According to r2SCAN, intermetallic VMn4Ga3 (No. 123) has a density of states at the Fermi level of 0.32 per eV per atom.
According to r2SCAN, intermetallic Mn4Co3Ni (No. 139) has a density of states at the Fermi level of 0.78 per eV per atom.
At the r²SCAN+rVV10 level, LaMg2Bi3 (Pmc21) shows a density of states at the Fermi level of 0.11 per eV per atom.
At the r2SCAN level, intermetallic Eu3Ag2In9 (No. 71) shows a density of states at the Fermi level of 0.29 per eV per atom.
According to r²SCAN+rVV10, Tl2ScPaSe4 (P2/m) has a density of states at the Fermi level of 0.42 per eV per atom.
According to r2SCAN, La5Si3P (P63/mcm) has a density of states at the Fermi level of 0.058 per eV per atom.
At the r2SCAN level, La2PdPtSi4 (lanthanum palladium platinum silicide) (No. 38) shows a density of states at the Fermi level of 0.35 per eV per atom.
At the r2SCAN level, YPtCuSi2 (yttrium platinum copper silicide) (No. 129) shows a density of states at the Fermi level of 0.29 per eV per atom.
According to r2SCAN, W3NiB3 (tungsten nickel boride) (No. 63) has a density of states at the Fermi level of 0.28 per eV per atom.
At the r2SCAN level, intermetallic Ti2PtCu3 (No. 70) shows a density of states at the Fermi level of 0.44 per eV per atom.
According to r²SCAN+rVV10, ZrTaTe4 (zirconium tantalum telluride) (No. 12) has a density of states at the Fermi level of 0.46 per eV per atom.
According to r2SCAN, LaZnAsN (P63mc) has a density of states at the Fermi level of 0.85 per eV per atom.
According to r2SCAN, Sc3NiAl3Ge2 (scandium nickel aluminum germanide) (No. 189) has a density of states at the Fermi level of 0.44 per eV per atom.
At the r2SCAN level, Ba2AgGa3Al4 (P-4m2) shows a density of states at the Fermi level of 0.35 per eV per atom.
According to r²SCAN+rVV10, intermetallic Ba2In3Bi5 (No. 72) has a density of states at the Fermi level of 0.34 per eV per atom.
According to r2SCAN, C3 Se2 Y6 (No. 12) has a density of states at the Fermi level of 0.34 per eV per atom.